{"formula": "AlZnCuAgSe4", "sg": "No. 82", "xc": "r²SCAN+rVV10", "conventional cell volume (16 atoms) [Å³]": 362.4}
{"formula": "Ta2SnY2PbO12", "sg": "No. 13", "xc": "r2SCAN", "cell volume V [Å³]": 452.2, "number of atoms in the cell": 36}
{"formula": "CuHf3Si3", "sg": "No. 12", "xc": "r2SCAN", "cell volume (Z = 4) [Å³]": 450.0}
{"formula": "strontium orthovanadate", "sg": "No. 166", "xc": "MACE-MPA-0 (machine-learned potential)", "volume of the unit cell (hexagonal axes, 39 atoms) [Å³]": 573.5, "volume per atom [Å³]": 14.70}
{"formula": "FeAl2V", "sg": "No. 66", "xc": "SevenNet-0 (machine-learned potential)", "remark": "doubtful: it relaxed to a cell whose proportions differ from the given one's by over 8%", "unit cell volume [Å³]": 213.9, "number of atoms in the cell": 16}
{"formula": "AlGaLi2O4", "sg": "No. 82", "xc": "mBEEF", "volume of the conventional unit cell (16 atoms) [Å³]": 165.9, "volume per atom [Å³]": 10.37}
{"formula": "ZrMgSe3", "sg": "No. 74", "xc": "r2SCAN", "volume of the conventional unit cell [Å³]": 2065, "number of atoms in the cell": 80}
{"formula": "Ba3Rb2I8", "sg": "No. 12", "xc": "r²SCAN+rVV10", "conventional cell volume [Å³]": 1454, "number of formula units Z": 2, "volume per atom [Å³]": 55.91}
{"formula": "VCs2F4", "sg": "No. 139", "xc": "r2SCAN", "remark": "not the ground state", "cell volume (14 atoms) [Å³]": 267.7}
{"formula": "FeAuO2", "sg": "R-3m", "xc": "r²SCAN+U", "unit cell volume (hexagonal axes) [Å³]": 150.0, "number of formula units Z": 3}
{"formula": "CuAuBa", "sg": "No. 187", "xc": "BLYP", "conventional cell volume (Z = 1) [Å³]": 84.67}
{"formula": "Au3Cr", "sg": "No. 221", "xc": "r2SCAN", "unit-cell volume (4 atoms) [Å³]": 68.52}
{"formula": "sodium cuprate(III)", "sg": "No. 123", "xc": "PBE", "unit cell volume [Å³]": 47.70, "number of atoms in the cell": 4, "volume per atom [Å³]": 11.92}
{"formula": "VS2", "sg": "P63/mmc", "xc": "rVV10", "conventional cell volume [Å³]": 211.6, "number of atoms in the cell": 12, "volume per atom [Å³]": 17.63}
{"formula": "Hf2TiRuN4", "sg": "P2/m", "xc": "MACE-MPA-0 (machine-learned potential)", "cell volume [Å³]": 85.72, "number of formula units Z": 1}
{"formula": "IrScAs", "sg": "No. 189", "xc": "PBE", "unit cell volume [Å³]": 150.3, "number of atoms in the cell": 9}